Computed values

Sr₂Cu₂TeO₆Br₂ (space group P2₁/c) by r2SCAN meta-GGA => percent change in lattice parameter a per 1% change in volume 0.64, Δb/b (%) per 1% ΔV/V 0.08, relative change in cell parameter c (%) for a relative volume change of 1% 0.28
Mn₂Co₃Ga (space group P-3m1) by r2SCAN meta-GGA => percent change in lattice parameter a per 1% change in volume 0.33, relative change in cell parameter c (%) for a relative volume change of 1% 0.34
Cr2TiTe4 (space group C2/m) by r2SCAN+rVV10 => percent change in lattice parameter a per 1% change in volume 0.41, Δb/b (%) per 1% ΔV/V 0.31, relative change in cell parameter c (%) for a relative volume change of 1% 0.33
Zr₄CoP (space group P4/mcc) by r2SCAN meta-GGA => percent change in lattice parameter a per 1% change in volume 0.27, relative change in cell parameter c (%) for a relative volume change of 1% 0.45
SmRu₂ (space group P6₃/mmc) by r2SCAN meta-GGA => percent change in lattice parameter a per 1% change in volume 0.31, relative change in cell parameter c (%) for a relative volume change of 1% 0.39
WCo3 (space group P-6m2) by r2SCAN meta-GGA => percent change in lattice parameter a per 1% change in volume 0.32, relative change in cell parameter c (%) for a relative volume change of 1% 0.36
BiF₃ (space group P-3c1) by r2SCAN meta-GGA => percent change in lattice parameter a per 1% change in volume 0.35, relative change in cell parameter c (%) for a relative volume change of 1% 0.30
Bi₆VO₁₂ (space group R-3) by r2SCAN meta-GGA => percent change in lattice parameter a per 1% change in volume 0.37, relative change in cell parameter c (%) for a relative volume change of 1% 0.26
C14 Laves phase BaMg₂ by r2SCAN meta-GGA => percent change in lattice parameter a per 1% change in volume 0.35, relative change in cell parameter c (%) for a relative volume change of 1% 0.29
Sr₂YFe₃O₈ (space group P4/mmm) by r2SCAN+U => percent change in lattice parameter a per 1% change in volume 0.24, relative change in cell parameter c (%) for a relative volume change of 1% 0.53
Nb₄GaC₃ (space group P6₃/mmc) by r2SCAN meta-GGA => percent change in lattice parameter a per 1% change in volume 0.30, relative change in cell parameter c (%) for a relative volume change of 1% 0.39
B-Ta₂O₅ (space group C2/c) by r2SCAN meta-GGA => percent change in lattice parameter a per 1% change in volume 0.21, Δb/b (%) per 1% ΔV/V 0.35, relative change in cell parameter c (%) for a relative volume change of 1% 0.31